ordered AgIn0.5Ga0.5TeSe(110) surface [C2, #5], terminated by Se over Ga, from the bulk band edges by HSE06 -> surface electron affinity 4.7 eV
Tl2ZrBr6, (001) film, about 12 Å thick (on the ordered crystal's own axes), with I for the outermost Br by r²SCAN -> electron affinity 3.9 eV
ZrCu2S3, ultrathin sheet by r2SCAN+D3(BJ) -> electron affinity 4.6 eV
ZnTeMoO6 [P21212, #18], ultrathin sheet, 1 layer by sX-LDA -> surface electron affinity 5.0 eV
In2AsBi(110) surface [I-42d, #122], 9.2 Å film by TASK -> surface electron affinity 3.5 eV
SrZn(CO3)2 [R-3], (01-12) surface, ending in half a plane of O over C, O, half a plane of O and SrZn, from the bulk band edges by HSE06 -> surface electron affinity 2.0 eV
Ba3Al3P5 [R-3c], (0001) surface, ending in 3 Ba over 3 P, from the bulk band edges by HSE06 -> surface electron affinity 1.7 eV
Ba2Se3(110) surface [I41md, #109], 12.8 Å film by LDA -> surface electron affinity 3.8 eV
ordered BaSe0.5Te0.5(010) surface [Pmmn, #59], 6.8 Å film by PBEsol -> surface electron affinity 2.5 eV
InAl2N3 [Cc], (010) surface, 4.9 Å film by r²SCAN -> surface electron affinity 3.8 eV
BeHg2Te3(110) surface [Cmc21, #36], terminated by Te over HgBeTe, from the bulk band edges by r2SCAN+rVV10 -> surface electron affinity 4.3 eV
CuCsS4(010) surface [P212121, #19], terminated by S over S (out of CsS), Cs (out of CsS) and CuS, from the bulk band edges by r2SCAN+rVV10 -> surface electron affinity 3.1 eV
Cu2GaAlS4 [I-4], (101) surface, ending in Cu over S, Cu, S and Ga, from the bulk band edges by HSE06 -> surface electron affinity 3.4 eV
LaBS3(100) surface [P21/m, #11], 10.0 Å film by HISS -> surface electron affinity 3.6 eV
AgBGeO4(100) surface [I-4, #82], 9.7 Å film by r²SCAN -> surface electron affinity 3.5 eV
SiS2, (010) film, about 12 Å thick, with O for the outermost S by HSE06 -> electron affinity 3.5 eV
MoO3 [Pna21], (100) surface, ending in O over half a plane of O and Mo, from the bulk band edges by HSE06 -> surface electron affinity 6.2 eV [observed: MoO3 (Pnma): surface electron affinity = 6.4 eV]
Nd3BeCrS7 [P63], (10-10) surface, ending in Nd over S, S and BeS, from the bulk band edges by HSE06 (remark: 4f levels left out) -> surface electron affinity 0.9 eV
LiNaTe(100) surface [P4/nmm, #129], 9.0 Å film by WC -> surface electron affinity 2.5 eV
MnCs3O3(001) surface [P-1, #2], terminated by O over Cs, from the bulk band edges by HSE06 (remark: The ionisation energy lies outside the usual range, so it may be wrong) -> surface electron affinity -0.9 eV
TiSmO3(010) surface [Pnma, #62], terminated by half a layer of SmO over O, from the bulk band edges by HSE06 (remark: 4f levels left out) -> surface electron affinity 0.9 eV
CoGeTe3(0001) surface [R-3, #148], terminated by 3 Te over Ge, from the bulk band edges by r2SCAN+rVV10 -> surface electron affinity 4.6 eV
β-TeO2(010) surface [Pbca, #61], terminated by O over Te, O and O, from the bulk band edges by HSE06 -> surface electron affinity 3.8 eV
MoW2Se6(0001) surface [P3m1, #156], terminated by Se over W, Se, Se and Mo, from the bulk band edges by HSE06 -> surface electron affinity 3.8 eV